r²SCAN+SOC predicts that holes in La₃ONSe₂ (C2/m) has a maximum power factor divided by relaxation time at room temperature of 7.7 ×10¹⁰ W/(m K² s), a maximum power factor divided by relaxation time at 600 K of 11 ×10¹⁰ W/(m K² s) and a maximum power factor divided by relaxation time at 900 K of 14 ×10¹⁰ W/(m K² s).
r²SCAN+SOC predicts that sodium cadmium phosphide (NaCd₄P₃) (R-3m) has a VB spin splitting of 0.00 meV, a valence-band spin-splitting coefficient α of 0.00 eV Å, a conduction band spin-splitting energy of 0.00 meV and a spin-splitting strength α in the conduction band of 0.00 eV Å.
r2SCAN predicts that Y₄Au₃Al intermetallic (Pmm2) has a distance between the nearest gold and aluminum atoms of 2.83 Å and a distance between the nearest yttrium and gold atoms of 2.97 Å.
r²SCAN with HSE06 band edges gives the Y_Mg defect in yttrium silver magnesium fluoride (YAgMgF₆) (P4₂nm) a no-phonon line energy for hole trapping by the defect in charge state -1 of 3.16 eV, a relaxation energy for hole capture in charge state -1 of 1.38 eV, an average phonon energy for hole capture in charge state -1 of 35 meV, a S (Huang–Rhys, lower bound) for h⁺ capture at q = -1 of 39.3, a classical barrier for nonradiative hole capture in charge state -1 of 0.57 eV and a luminescence band maximum for radiative capture of a hole by the defect with charge -1 of 1.78 eV.
r2SCAN predicts that silver palladium selenide (AgPd₆Se₈) (R-3) has an interband part of Im ε(ω) at a photon energy of 0.5 eV of 42, an interband part of Im ε(ω) at a photon energy of 0.75 eV of 29, an interband part of Im ε(ω) at a photon energy of 1 eV of 32, an interband part of Im ε(ω) at a photon energy of 1.25 eV of 28, an interband part of Im ε(ω) at a photon energy of 1.5 eV of 23 and an interband part of Im ε(ω) at a photon energy of 2 eV of 19.
derived from a search for surface states (r²SCAN) gives Al₂MgGeN₄ (I-42m) (remark: may differ on a face or cut of like energy) a surface-to-bulk band gap ratio (semilocal DFT) of 66 %.
r²SCAN+rVV10 gives cubic YP (100) on top of orthorhombic SrSnO₃ (010) (remark: this method failed a lab check: work of separation) a work of separation W_sep of 2.45 J m-2.
PET-OMat-S (machine-learned potential) predicts that B5N2P2As (I-4m2) (at 5 GPa) has a lowest optical-branch frequency at the BZ center (negative for an imaginary mode) of 168.5 cm^-1.